compound  space group  case  method  remark  formation energy with Fermi level in mid gap [eV]
luzonite-type As₄Ga₃In  -  arsenic-site vacancy (V_As), defect formation energy minimized over growth conditions  r2SCAN+rVV10 with HSE06 band edges  -  2.42
LiNb6Cl19  Pmma  Br on Cl's site, site 2f at 0.25 0.5 0.58, in the growth that favours it most  r2SCAN+rVV10 with HSE06 band edges  -  0.11
hexagonal CuGeSe₇Y₃  P6₃, No. 173  yttrium-site vacancy (V_Y), defect formation energy minimized over growth conditions  r2SCAN with HSE06 band edges  further charges may be stable  1.71
BaAl4O7  Pnma  interstitial O, in the growth that favours it most  r2SCAN with HSE06 band edges  further charges may be stable  1.73
columbite-type O₂Sn  -  oxygen-site vacancy (V_O), defect formation energy minimized over growth conditions  r2SCAN with HSE06 band edges  -  -0.48
Sr2RhTaO6  I4/m  Rh on Ta's site, in the growth that favours it most  r2SCAN with HSE06 band edges  further charges may be stable  -0.12
monoclinic Al₂GaN₃  Cc, No. 9  interstitial hydrogen atom (Hᵢ), defect formation energy minimized over growth conditions  r2SCAN with HSE06 band edges  -  2.06
orthorhombic As₂MgSr₂  Cmc2₁, No. 36  magnesium-site iron (Fe_Mg), defect formation energy minimized over growth conditions  r2SCAN+rVV10 with HSE06 band edges  -  0.74
monoclinic BNaO₈S₂  P2/c, No. 13  oxygen-site vacancy (V_O), Wyckoff site 4g, x = 0.33, y = 0.34, z = 0.81, growth conditions minimizing the defect's E_form  r2SCAN with HSE06 band edges  further charges may be stable  1.51
monoclinic Cu₂MgSe₃SiTe  Cm, No. 8  copper-site zinc (Zn_Cu), defect formation energy minimized over growth conditions  r2SCAN with HSE06 band edges  further charges may be stable  0.79
half-Heusler RuSbV  F4̄3m, No. 216  ruthenium-site vacancy (v_Ru), defect formation energy minimized over growth conditions  r2SCAN with HSE06 band edges  further charges may be stable  2.00
cubic Hg₃S₄Zn  P4̄3m, No. 215  interstitial hydrogen atom (Hᵢ), defect formation energy minimized over growth conditions  r2SCAN+rVV10 with HSE06 band edges  -  0.66
orthorhombic I₄Na₂Pb  Cmmm, No. 65  sodium-site magnesium (Mg_Na), defect formation energy minimized over growth conditions  r2SCAN+rVV10 with HSE06 band edges  further charges may be stable  0.49
CuAu-ordered GaInP₂  P4̄m2, No. 115  phosphorus self-interstitial (Pᵢ), defect formation energy minimized over growth conditions  r2SCAN with HSE06 band edges  -  2.69
orthorhombic GeO  Pca2₁, No. 29  interstitial hydrogen atom (Hᵢ), defect formation energy minimized over growth conditions  r2SCAN+rVV10 with HSE06 band edges  further charges may be stable  1.67
triclinic Ga₃InO₆  P1̄, No. 2  oxygen-site vacancy (V_O), most favourable growth environment for this defect, position 2i, (x, y, z) = (0.24, 0.32, 0.4)  r2SCAN with HSE06 band edges  further charges may be stable  -0.13
hexagonal AsCuSr  P6₃/mmc, No. 194  strontium-site lithium (Li_Sr), defect formation energy minimized over growth conditions  r2SCAN with HSE06 band edges  -  0.03
Ca3AlN3  P21/c  O on N's site, site 4e at 0.34 0.07 0.68, in the growth that favours it most  r2SCAN with HSE06 band edges  -  0.69
tetragonal AlIn₃Sb₄  I4̄2m, No. 121  aluminum-site vacancy (V_Al), defect formation energy minimized over growth conditions  r2SCAN+rVV10 with HSE06 band edges  -  1.98
rhombohedral BiO₃Sc  R3c, No. 161  bismuth-site tin (Sn_Bi), defect formation energy minimized over growth conditions  r2SCAN with HSE06 band edges  -  1.34
wurtzite-stannite CdCu₂GeSe₄  -  cadmium-site indium (In_Cd), defect formation energy minimized over growth conditions  r2SCAN with HSE06 band edges  -  0.31
orthorhombic As₄Sr₃  Fdd2, No. 43  arsenic-site tin (Sn_As), Wyckoff site 16b, x = 0.09, y = 0.5, z = 0.0, growth conditions minimizing the defect formation energy  r2SCAN+rVV10 with HSE06 band edges  -  1.31
orthorhombic As₂Ba₂Mg  Cmc2₁, No. 36  barium self-interstitial (Baᵢ), defect formation energy minimized over growth conditions  r2SCAN+rVV10 with HSE06 band edges  further charges may be stable  1.18
Ga2S3  Imm2  interstitial S, in the growth that favours it most  r2SCAN with HSE06 band edges  further charges may be stable  1.61
cubic Mg₆O₈Sn  Fm3̄m, No. 225  oxygen-site chlorine (Cl_O), Wyck. 24e, frac. coords 0.24 0 0, defect's lowest-energy growth limit  r2SCAN with HSE06 band edges  further charges may be stable; The perfect crystal gains by a distortion that a defect or a carrier set off in another calculation, so it is probably unstable at 0 K, and these numbers are for the undistorted form  1.56
cubic NSc  -  scandium-site zinc (Zn_Sc), defect formation energy minimized over growth conditions  r2SCAN with HSE06 band edges  -  2.17
tetragonal AgGaMg₂S₄  I4̄2m, No. 121  interstitial hydrogen atom (Hᵢ), defect formation energy minimized over growth conditions  r2SCAN with HSE06 band edges  -  1.55
karrooite (MgO₅Ti₂)  -  magnesium-site vacancy (V_Mg), defect formation energy minimized over growth conditions  r2SCAN with HSE06 band edges  -  2.32
monoclinic P₂SbSe₆Tl  P2₁, No. 4  selenium-site arsenic (As_Se), Wyckoff 2a (0.15, 0.41, 0.52), at the chemical potential limit that most favors the defect  r2SCAN+rVV10 with HSE06 band edges  -  0.23
anorthite (Al₂CaO₈Si₂)  P1̄, No. 2  antisite aluminum on the calcium sublattice (Al_Ca), most favourable growth environment for this defect, position 2i, (x, y, z) = (0.19, 0.08, 0.08)  r2SCAN with HSE06 band edges  -  2.17
Cs2RbInP2  Ibam  Ba on Cs's site, in the growth that favours it most  r2SCAN+rVV10 with HSE06 band edges  -  0.58
rock-salt PbSe  -  selenium-site vacancy (V_Se), defect formation energy minimized over growth conditions  r2SCAN+rVV10 with HSE06 band edges  further charges may be stable  0.86